Simulation summary

PrMoO4Br in P-1; r2SCAN; shortest Mo–O bond length 1.74 angstrom; shortest Pr–O bond length 2.42 angstrom; shortest Pr–Br bond length 3.00 angstrom
Fe<sub>7</sub>Ga in No. 139; r2SCAN+DMFT at 600 K with a fixed double counting, paramagnetic; band gap of the paramagnetic state from DMFT 0.0 eV; maximum DMFT instantaneous local moment √⟨m_z²⟩ 2.60 Bohr magnetons; DMFT local moment m<sub>loc</sub> on long timescales 2.31 Bohr magnetons
cobalt(II) fluoride in No. 60; r2SCAN+U; electric field gradient V<sub>zz</sub> at Co 9.05 ×10²¹ V/m²; EFG asymmetry (Co) 0.49; Co quadrupolar coupling constant C<sub>Q</sub> (absolute value) 91.9 MHz; maximum cobalt nuclear quadrupole resonance (NQR) frequency 19.2 MHz; electric field gradient V<sub>zz</sub> at F -7.49 ×10²¹ V/m²; EFG asymmetry (F) 0.60
La2Mg2Ru in C2/c; r2SCAN; ε<sub>2</sub> at 0.5 eV excluding the intraband (Drude) term 80; ε<sub>2</sub> at 0.75 eV excluding the intraband (Drude) term 46; ε<sub>2</sub> at 1 eV excluding the intraband (Drude) term 32; ε<sub>2</sub> at 1.25 eV excluding the intraband (Drude) term 27; ε<sub>2</sub> at 1.5 eV excluding the intraband (Drude) term 21; ε<sub>2</sub> at 2 eV excluding the intraband (Drude) term 19
BaCaGeS4 in P21/m; r2SCAN+rVV10; formation energy from the elements -1.7 eV/atom
Ir<sub>2</sub>Si/α-Ga<sub>2</sub>O<sub>3</sub>(0001) metal-semiconductor junction; r2SCAN; interface energy 1.06 J m-2
low-temperature tetragonal (LTT) Nd<sub>2</sub>NiO<sub>4</sub>; r2SCAN+U; vibrational Helmholtz energy A<sub>vib</sub> at 50 K 54 meV/atom; vibrational Helmholtz energy A<sub>vib</sub> at 100 K 52 meV/atom; vibrational Helmholtz energy A<sub>vib</sub> at 200 K 40 meV/atom; vibrational Helmholtz energy A<sub>vib</sub> at 298 K 20 meV/atom; vibrational Helmholtz energy A<sub>vib</sub> at 600 K -81 meV/atom; vibrational Helmholtz energy A<sub>vib</sub> at 1000 K -271 meV/atom
rhombohedral titanium(III) oxide (01-12)/orthorhombic silver(III) oxide (010) interface; r2SCAN+rVV10 with HSE06 band edges (remark: this method failed a lab check: a barrier's change between two metals on one substrate); φ<sub>Bn</sub> 0.23 eV; φ<sub>Bp</sub> 1.47 eV
chromium(II) diphosphate in No. 15; r2SCAN+U; bulk modulus 91 GPa
VPd3 in Pm-3m, +0.8% biaxial strain in the (111) plane; PBEsol (remark: not the ground state); DOS near E<sub>F</sub> (about ±0.2 eV) 1.159 states/eV per atom; mean carrier speed at the Fermi energy 2.199 10⁵ m/s; spin polarization P close to the Fermi level 89.59 %; max. atomic spin moment m<sub>s</sub> 1.331 Bohr magnetons; total energy per atom referenced to zero strain 2.356 meV/atom; mean biaxial stress (tension positive) 3.219 GPa
Sc<sub>2</sub>Se in No. 139; HISS; wavenumber of the lowest-lying optical phonon at the Brillouin zone centre (negative if imaginary) 124.5 cm^-1
FeGa2S4 in I-4; r2SCAN; bulk modulus 48 GPa